r2SCAN predicts that Rb2LaNpO6 (Fm-3m) has an avg. Bader vol. (Rb) of 23.8 Å³, an avg. Bader vol. (La) of 18.7 Å³, an avg. Bader vol. (Np) of 13.1 Å³ and an avg. Bader vol. (O) of 15.6 Å³.
r2SCAN+rVV10 predicts that C₅H₅ClN₂ (P2₁/c) has an avg. Bader vol. (C) of 9.2 Å³, an avg. Bader vol. (H) of 4.7 Å³, an avg. Bader vol. (N) of 16.1 Å³ and an avg. Bader vol. (Cl) of 27.6 Å³.